First-principles data

1. TiTa2VS8 (No. 10): r2SCAN+D3(BJ) ΔH_f -1.33 eV atom⁻¹
2. PbGeSi6 (No. 38): DFT (r2SCAN) ΔH_f 0.17 eV atom⁻¹
3. HfZrN (No. 10): DFT-PBEsol ΔH_f -1.37 eV atom⁻¹
4. AgCu3V4O12 (No. 146): r2SCAN+U ΔH_f -1.75 eV atom⁻¹